First-principles data

With DFT-PBEsol, we obtain for MnReAl (I4mm) (remark: doubtful: it relaxed to a cell whose proportions differ from the given one's by over 8%) a unit-cell volume of 76.03 Å³, a number of atoms in the cell of 6 and a volume per atom of 12.67 Å³. With DFT (r2SCAN), we obtain for Ca3PdAu8 (R3m) a cell volume (hexagonal axes, Z = 3) of 730.8 Å³ and a volume per atom of 20.30 Å³. Calculations on BaZnS$_{2}$ (No. 166) with DFT-PBEsol yield a cell volume V (hexagonal axes, 12 atoms) of 428.6 Å³ and a volume per atom of 35.71 Å³. Calculations on KNa$_{3}$Ba$_{2}$O$_{4}$ (No. 11) with r2SCAN+rVV10 yield a unit cell volume of 353.4 Å³, a number of formula units Z of 2 and a volume per atom of 17.67 Å³.